Task: estimate the PBE+U result for Co2Zn2In2O7 [P63/mmc].
Answer: volume of the unit cell 341.9 Å³ and number of formula units Z 2

Q: What does r2SCAN+D3(BJ) give for In₃GaSe₃S [Pm]?
A: The volume of the unit cell is 219.2 Å³ and the number of formula units Z is 1.